Simulation summary

crystal & symmetry & case & functional & remark & result \\
\hline
MgAuSb & F-43m, #216 & - & r2SCAN+SOC & - & density of states within about 0.2 eV of the Fermi level 0.126 states/eV per atom \\
VPtS2Se2 & P3m1 & - & LDA & - & density of states within about 0.2 eV of the Fermi level 0.497 states/eV per atom; spin polarisation near the Fermi level 34.34 %; largest spin moment on one atom 1.021 μB \\
V4Pd3Pt & Fmm2, #42 & at the lattice parameters of Ti4Pd3Pt & r2SCAN & - & density of states within about 0.2 eV of the Fermi level 0.961 states/eV per atom; spin polarisation near the Fermi level 11.03 %; largest spin moment on one atom 1.535 μB \\
(100) Zr2Ge surface & I4/mmm, #139 & 7.8 Å thick film & PBEsol & - & density of states within about 0.2 eV of the Fermi level 1.181 states/eV per atom \\
AsS2 & P6_3/mmc, #194 & - & HSEsol & - & density of states within about 0.2 eV of the Fermi level 0.451 states/eV per atom \\
Ge6SiC & P3m1, #156 & - & r2SCAN+rVV10 & - & density of states within about 0.2 eV of the Fermi level 0.061 states/eV per atom \\
C40 VSi2 & P6_222, #180 & - & LDA & - & density of states within about 0.2 eV of the Fermi level 0.585 states/eV per atom \\
V2MoS5Te & P3m1 & - & HSE06+D3(BJ) & - & density of states within about 0.2 eV of the Fermi level 0.081 states/eV per atom; spin polarisation near the Fermi level 1.87 %; largest spin moment on one atom 1.141 μB \\
IrRu2 & I4/mmm, #139 & at the lattice parameters of IrPt2 & r2SCAN & - & density of states within about 0.2 eV of the Fermi level 1.042 states/eV per atom; mean Fermi velocity 5.412 10⁵ m/s; Drude plasma energy (mean over directions) 8.560 eV; Drude plasma energy (in the basal plane) 8.852 eV; Drude plasma energy (along c) 7.944 eV; resistivity times mean free path, ρλ (mean over directions) 4.835 10⁻¹⁶ Ω m² \\
Sc3Zn2Ga & P-3m1 & +0.8% biaxial strain in the (0001) plane & BLYP & - & density of states within about 0.2 eV of the Fermi level 0.840 states/eV per atom \\
Ba2IrO4 & I4/mmm, #139 & under biaxial strain of -0.5% in the (110) plane & HSE06 & - & density of states within about 0.2 eV of the Fermi level 0.392 states/eV per atom; energy relative to the unstrained cell 0.498 meV/atom; mean in-plane stress, positive in tension -1.094 GPa \\
Co2TaSi3 & P-4m2, #115 & - & HSE06 & - & density of states within about 0.2 eV of the Fermi level 0.270 states/eV per atom; shear modulus (Hill average) 89.52 GPa; Young's modulus (Hill average) 234.1 GPa; elastic constant C11 302.8 GPa; elastic constant C12 167.3 GPa; elastic constant C13 136.1 GPa \\
CoCuAl2 & Imm2, #44 & - & PBEsol & - & density of states within about 0.2 eV of the Fermi level 0.358 states/eV per atom; mean Fermi velocity 4.780 10⁵ m/s; shear modulus (Hill average) 50.85 GPa; Young's modulus (Hill average) 137.8 GPa; Drude plasma energy (mean over directions) 4.570 eV; resistivity times mean free path, ρλ (mean over directions) 12.96 10⁻¹⁶ Ω m² \\
RhAg & P-3m1, #164 & at the lattice parameters of RhPd & LDA (VWN)+SOC & - & density of states within about 0.2 eV of the Fermi level 1.047 states/eV per atom; mean Fermi velocity 3.434 10⁵ m/s \\
(100) Rh2In2Sn surface & P4/mbm, #127 & 10.6 Å thick film & HISS+SOC & - & density of states within about 0.2 eV of the Fermi level 0.413 states/eV per atom \\
ScW2B6 & P6/mmm & - & LAK & doubtful & density of states within about 0.2 eV of the Fermi level 0.362 states/eV per atom \\
HfPd2Ag & P4/mmm, #123 & - & LDA (VWN) & - & density of states within about 0.2 eV of the Fermi level 0.723 states/eV per atom; mean Fermi velocity 4.042 10⁵ m/s \\
TiAuAl & I4mm & - & r2SCAN-L & - & density of states within about 0.2 eV of the Fermi level 0.514 states/eV per atom; mean Fermi velocity 4.148 10⁵ m/s \\
V2W & - & (10-10) film, about 11 Å thick ({211} on the underlying cubic axes), with Cr for the outermost V & PBEsol & - & density of states within about 0.2 eV of the Fermi level 0.994 states/eV per atom \\
CaLa2In & P4/mmm, #123 & - & mBEEF & - & density of states within about 0.2 eV of the Fermi level 1.424 states/eV per atom; mean Fermi velocity 2.161 10⁵ m/s \\
MgPtZnIn & F-43m, #216 & - & PBEsol & - & density of states within about 0.2 eV of the Fermi level 0.294 states/eV per atom; mean Fermi velocity 10.91 10⁵ m/s; Drude plasma energy (mean over directions) 7.381 eV; resistivity times mean free path, ρλ (mean over directions) 10.02 10⁻¹⁶ Ω m² \\
Co2NiSn4 & R-3m, #166 & at the lattice parameters of Co2AgSn4 & PBEsol & - & density of states within about 0.2 eV of the Fermi level 0.707 states/eV per atom \\
AuBeAs & P6_3mc, #186 & - & LDA & - & density of states within about 0.2 eV of the Fermi level 0.071 states/eV per atom \\
KNaIn2Si2 & P4mm, #99 & - & r2SCAN & doubtful & density of states within about 0.2 eV of the Fermi level 0.169 states/eV per atom \\
(11-20) UPt2Sn surface & P6_3/mmc, #194 & 6.2 Å thick film & r2SCAN & doubtful & density of states within about 0.2 eV of the Fermi level 0.775 states/eV per atom; spin polarisation near the Fermi level -3.29 %; largest spin moment on one atom 2.507 μB \\
LaNiGe2 & R-3m, #166 & - & HSE06 & - & density of states within about 0.2 eV of the Fermi level 0.272 states/eV per atom; mean Fermi velocity 6.880 10⁵ m/s \\
La2AgAuIn2Ga4 & C2, #5 & under biaxial strain of +1.6% in the (001) plane & LDA+SOC & - & density of states within about 0.2 eV of the Fermi level 0.316 states/eV per atom \\
Fe7Pt & Pmmm, #47 & at the lattice parameters of Fe7Ni & OFR2 & - & density of states within about 0.2 eV of the Fermi level 0.633 states/eV per atom; spin polarisation near the Fermi level -18.08 %; largest spin moment on one atom 2.790 μB \\
GaPTe2 & R-3m, #166 & - & LDA & - & density of states within about 0.2 eV of the Fermi level 0.233 states/eV per atom; mean Fermi velocity 5.340 10⁵ m/s \\
Ta4C2PS & P-6m2 & - & r2SCAN & - & density of states within about 0.2 eV of the Fermi level 0.340 states/eV per atom \\
AgZr & P-3m1, #164 & - & LAK & doubtful: it relaxed to a cell whose proportions differ from the given one's by over 8% & density of states within about 0.2 eV of the Fermi level 0.648 states/eV per atom; mean Fermi velocity 3.206 10⁵ m/s \\
NbNi3 & Pmmn, #59 & shear strain of +1.5% between the [010] and [100] directions & PBEsol & - & density of states within about 0.2 eV of the Fermi level 0.647 states/eV per atom; energy relative to the unstrained cell 0.547 meV/atom; shear stress 0.946 GPa \\